Simulation summary

Compound	Symmetry	Theory	Direct absorption edge (α = 1 μm⁻¹) [eV]	Theoretical onset–gap separation (E$_{onset}$ − E$_{gap}$) [eV]	Direct absorption edge (α = 10 μm⁻¹) [eV]	Coefficient of direct absorption for 589 nm light [per μm]	η$_{max}$ of an ideal 0.5 μm thick solar cell (direct transitions only) [%]
F$_{6}$Ge$_{2}$Sr	C2/m, #12	r2SCAN+rVV10 shifted to the HSE06 gap	5.48	0.51	5.48	0.00	0.0
F$_{2}$I$_{2}$O$_{6}$S$_{2}$	P2$_{1}$2$_{1}$2$_{1}$, #19	r2SCAN+rVV10 shifted to the HSE06 gap	3.23	0.08	3.84	0.00	1.9
C$_{14}$H$_{34}$N$_{4}$O$_{4}$	P-1, #2	r2SCAN+rVV10 shifted to the HSE06 gap	7.16	0.04	7.20	0.00	0.0
ClHgLaO$_{2}$	P2$_{1}$/m, #11	r2SCAN shifted to the HSE06 gap	4.65	0.41	5.44	0.00	0.0
Ag3TeF7	Cmc21	r2SCAN shifted to the HSE06 gap	4.05	0.15	5.59	0.00	0.0
CHKN$_{2}$	P2$_{1}$2$_{1}$2$_{1}$, #19	r2SCAN+rVV10 shifted to the HSE06 gap	6.22	0.88	6.68	0.00	0.0
CrO$_{5}$P	Cc, #9	r2SCAN+U shifted to the HSE06 gap	3.39	0.16	4.00	0.00	1.7
potassium silver molybdenum oxide (K$_{3}$AgMo$_{2}$O$_{8}$)	P-3m1, #164	r2SCAN shifted to the HSE06 gap	4.87	0.06	4.92	0.00	0.0